{"formula": "hexagonal LaSi3", "sg": "P6_3/mmc, #194", "xc": "r2SCAN meta-GGA", "field gradient Vzz (La) [×10²¹ V/m²]": 3.83, "field gradient's asymmetry (La)": 0.00, "quadrupole coupling size (La) [MHz]": 19.1, "highest NQR line (La) [MHz]": 4.09, "field gradient Vzz (Si) [×10²¹ V/m²]": 2.69, "field gradient's asymmetry (Si)": 0.30}